DFT results

r²SCAN gives AlBaGe in P-6m2 a static-lattice bulk modulus of 47 GPa, a bulk modulus of elasticity at 0 K of 46 GPa, a bulk modulus of elasticity at 300 K of 44 GPa, a constant-pressure heat capacity at 300 K of 74.1 J/(mol K), a heat capacity per unit mass at 300 K of 0.313 J g⁻¹ K⁻¹ and a C_el of 0.9 J/(mol K).

r²SCAN+U gives SnNiF6 in R-3 a static-lattice bulk modulus of 26 GPa, a bulk modulus of elasticity at 0 K of 23 GPa, a bulk modulus of elasticity at 300 K of 20 GPa, a constant-pressure heat capacity at 300 K of 167.2 J/(mol K) and a heat capacity per unit mass at 300 K of 0.575 J g⁻¹ K⁻¹.